Simulation summary

| formula | space group | method | remark | result |
|---|---|---|---|---|
| InAlPSb | Pmm2 | PBE | - | unit cell volume 111.8 Å³; number of formula units Z 1 |
| lutetium yttrium scandium oxide (Lu2YSc3O9) | P3m1 | r²SCAN | - | unit cell volume (15 atoms) 181.0 Å³ |
| intermetallic Nb2Cu3 | Immm | r²SCAN | - | unit cell volume 141.8 Å³; number of formula units Z 2 |
| intermetallic Pd2NiIn3 | P4/mmm | r²SCAN | - | unit cell volume (Z = 1) 99.99 Å³ |
| W4BeB3 | Pmm2 | r²SCAN | - | unit cell volume 84.48 Å³; number of atoms in the cell 8; volume per atom 10.56 Å³ |
| titanium molybdenum carbide (TiMoC) | P4/nmm | r²SCAN | - | unit cell volume 74.64 Å³; number of atoms in the cell 6 |
| intermetallic Co7Ga | I4/mmm | HSE06 | doubtful | unit cell volume 186.5 Å³; number of formula units Z 2 |
| La5Cu | P4/mmm | SevenNet-l3i5 (machine-learned potential) | - | unit cell volume 197.8 Å³; number of atoms in the cell 6 |
| sodium indium lead oxide (NaInPbO4) | I-4 | r²SCAN | - | unit cell volume (Z = 2) 264.0 Å³ |
| Y2GeAs | Cmcm | r²SCAN+rVV10 | - | unit cell volume (16 atoms) 378.2 Å³ |
| rhodium metal (Rh) | - | PBE | - | unit cell volume 56.14 Å³; number of atoms in the cell 4 |
| Cr3Co9O16 | C222 | PBE+U | - | unit cell volume (Z = 2) 588.6 Å³; volume per atom 10.51 Å³ |
| AlSbO3 | C2/m | PBE | - | unit cell volume (20 atoms) 343.8 Å³; volume per atom 17.19 Å³ |
| BaBi | P-6m2 | r²SCAN+D3(BJ) | - | unit cell volume 180.9 Å³; number of formula units Z 2; volume per atom 45.23 Å³ |
| thallium bismuth indium selenide (Tl2BiInSe4) | R-3m | r²SCAN | - | unit cell volume (hexagonal axes) 688.6 Å³; number of atoms in the cell 24 |
| tetragonal rutile vanadium dioxide | - | r²SCAN+U | - | unit cell volume (Z = 2) 58.98 Å³ |
| titanium tantalum selenide (TiTaSe4) | P2/m | r²SCAN+rVV10 | - | unit cell volume 133.1 Å³; number of atoms in the cell 6 |
| Ba3In7Ga4 | C2/m | r²SCAN | - | unit cell volume (28 atoms) 767.8 Å³; volume per atom 27.42 Å³ |
| BiSbTe3 | R3m | PBE+D3(BJ) | - | unit cell volume (hexagonal axes) 485.1 Å³; number of formula units Z 3; volume per atom 32.34 Å³ |
| scheelite-type YVO4 | I41/a | r²SCAN | - | unit cell volume (24 atoms) 283.2 Å³ |
| potassium thallium indium selenide (KTl2In3Se6) | C2/m | r²SCAN+rVV10 | - | unit cell volume (Z = 2) 640.6 Å³ |
| CsAgAu2Se2 | C2/m | LDA | - | unit cell volume 338.3 Å³; number of formula units Z 2 |
| cesium platinum antimonide (Cs2PtSb2) | Cmcm | MACE-MPA-0 (machine-learned potential) | - | unit cell volume 821.0 Å³; number of formula units Z 4 |
| magnesium beryllium carbide (MgBeC) | F-43m | r²SCAN+D3(BJ) | - | unit cell volume 117.9 Å³; number of atoms in the cell 12 |
| Hf5ZrN6 | P-6 | PET-OMat-S (machine-learned potential) | - | unit cell volume 154.3 Å³; number of formula units Z 1; volume per atom 12.86 Å³ |
| In2PSb | P3m1 | r²SCAN+SOC | - | unit cell volume 484.5 Å³; number of formula units Z 4; volume per atom 30.28 Å³ |
| Co2NiSiO4 | Fmm2 | r²SCAN | - | unit cell volume (Z = 4) 347.5 Å³ |
| SnGeSi2O8 | I-4m2 | SevenNet-l3i5 (machine-learned potential) | - | unit cell volume (24 atoms) 246.6 Å³ |
| scandium hafnium zirconium phosphide (Sc3HfZr2P6) | C2/m | N12 | - | unit cell volume 411.7 Å³; number of formula units Z 2 |
| tungsten carbide (W2C3) | Imm2 | PET-MAD-S 1.6 (machine-learned potential) | - | unit cell volume 117.6 Å³; number of atoms in the cell 10 |
| intermetallic CsKCdPb | Ama2 | PBEsol | - | unit cell volume 668.8 Å³; number of atoms in the cell 16; volume per atom 41.80 Å³ |
| YLuSi2O7 | C2 | r²SCAN | - | unit cell volume 281.0 Å³; number of atoms in the cell 22 |